Computed values

AgFeBr₄ [#112]; r²SCAN+U+rVV10; mean Bader basin volume (Ag): 24.0 Å³; mean Bader basin volume (Fe): 12.6 Å³; mean Bader basin volume (Br): 37.9 Å³
Sc₂FeIr₉ [#123]; r2SCAN meta-GGA; field gradient Vzz (Sc): 0.05 ×10²¹ V/m²; quadrupole coupling size (Sc): 0.273 MHz; highest NQR line (Sc): 0.057 MHz; field gradient Vzz (Fe): -0.59 ×10²¹ V/m²; field gradient's asymmetry (Fe): 0.09
Sc₃Ni₂Al₄ [#174]; r2SCAN meta-GGA; states at the Fermi level: 0.30 per eV per atom
AsTe₂ [#164]; DFT (PBEsol); formation energy: 0.04 eV per atom
minyulite (KAl₂(PO₄)₂F·4H₂O); r²SCAN+rVV10 shifted to the HSE06 gap; refractive index at long wavelengths: 1.53; electronic permittivity: 2.34; refractive index at 589 nm: 1.54; birefringence at long wavelengths: 0.011; birefringence at 589 nm: 0.011; Abbe number: 95; vs lab value: refractive index = 1.528 (orthorhombic, at 589 nm, least principal value)
SrCaNF [#160], nitrogen-site carbon (C_N), growth conditions giving the lowest defect formation energy; r²SCAN with HSE06 band edges (remark: further charges may be stable); formation energy with Fermi level in mid gap: 3.06 eV
Si, tellurium–tellurium defect pair (Te_Si–Te_Si); HSE06 hybrid DFT; net spin moment (charge +2): 0 μB; net spin moment (charge +1): 1 μB; net spin moment (charge 0): 0 μB
EuAu₂Cl₈ [#97]; r²SCAN+rVV10; plasma frequency: 0.85 eV; rms Fermi velocity: 1.04 ×10⁵ m/s; resistivity times mean free path: 117 ×10⁻¹⁶ Ω m²; lowest plasma frequency: 0.65 eV; highest plasma frequency: 1.14 eV; resistivity times mean free path along best axis: 83.3 ×10⁻¹⁶ Ω m²